Computed values

monoclinic Sr3Y2UP6 in C2/m by r2SCAN+rVV10 shifted to the HSE06 gap → computed offset of the absorption onset above the band gap 0.06 eV, lowest photon energy with direct absorption coefficient α_dir ≥ 10 μm⁻¹ 1.80 eV, α at 589 nm (direct transitions only) 31 per μm, theoretical maximum power conversion efficiency of a 0.5 μm thick solar cell from direct absorption 30.5 %
BaNbF6 in R-3m by r2SCAN shifted to the HSE06 gap → computed offset of the absorption onset above the band gap 0.10 eV, lowest photon energy with direct absorption coefficient α_dir ≥ 10 μm⁻¹ 8.31 eV, α at 589 nm (direct transitions only) 0.00 per μm, theoretical maximum power conversion efficiency of a 0.5 μm thick solar cell from direct absorption 2.3 %
monoclinic AuPS2 in Pm by r2SCAN+rVV10 shifted to the HSE06 gap → computed offset of the absorption onset above the band gap 0.35 eV, lowest photon energy with direct absorption coefficient α_dir ≥ 10 μm⁻¹ 2.84 eV, α at 589 nm (direct transitions only) 0.83 per μm, theoretical maximum power conversion efficiency of a 0.5 μm thick solar cell from direct absorption 16.7 %
triclinic SrAg2NpBr8 in P-1 by r2SCAN+rVV10 shifted to the HSE06 gap → computed offset of the absorption onset above the band gap 0.03 eV, lowest photon energy with direct absorption coefficient α_dir ≥ 10 μm⁻¹ 4.63 eV, α at 589 nm (direct transitions only) 2.0 per μm, theoretical maximum power conversion efficiency of a 0.5 μm thick solar cell from direct absorption 19.1 %
Pb3SeS2 in C2/c by r2SCAN+rVV10 shifted to the HSE06 gap → computed offset of the absorption onset above the band gap 0.17 eV, lowest photon energy with direct absorption coefficient α_dir ≥ 10 μm⁻¹ 1.89 eV, α at 589 nm (direct transitions only) 15 per μm, theoretical maximum power conversion efficiency of a 0.5 μm thick solar cell from direct absorption 22.3 %
tetragonal ZnPtTeO6 in P4_2nm by r2SCAN shifted to the HSE06 gap → computed offset of the absorption onset above the band gap 0.82 eV, lowest photon energy with direct absorption coefficient α_dir ≥ 10 μm⁻¹ 3.71 eV, α at 589 nm (direct transitions only) 0.00 per μm, theoretical maximum power conversion efficiency of a 0.5 μm thick solar cell from direct absorption 4.4 %
Na2MoF6 in P42/mnm by r2SCAN+U shifted to the HSE06 gap → computed offset of the absorption onset above the band gap 3.16 eV, lowest photon energy with direct absorption coefficient α_dir ≥ 10 μm⁻¹ 5.66 eV, α at 589 nm (direct transitions only) 0.00 per μm, theoretical maximum power conversion efficiency of a 0.5 μm thick solar cell from direct absorption 0.8 %
orthorhombic Li11Co2O8 in Pmm2 by r2SCAN+U shifted to the HSE06 gap → computed offset of the absorption onset above the band gap 0.04 eV, lowest photon energy with direct absorption coefficient α_dir ≥ 10 μm⁻¹ 4.17 eV, α at 589 nm (direct transitions only) 0.00 per μm, theoretical maximum power conversion efficiency of a 0.5 μm thick solar cell from direct absorption 5.2 %